{"formula": "P63/mcm Zr5Si3(10-10) covered by Im-3m Na(100), lattice match 2", "xc": "r²SCAN+rVV10", "work of separation [J/m²]": 1.22, "shortest distance across [Å]": 2.94, "contact potential [eV]": -1.04}
{"formula": "Pnma LaRhO3(100) covered by Pm-3m TiIr3(110)", "xc": "r²SCAN+rVV10", "remark": "this method failed a lab check: work of separation", "work of separation [J/m²]": 3.23}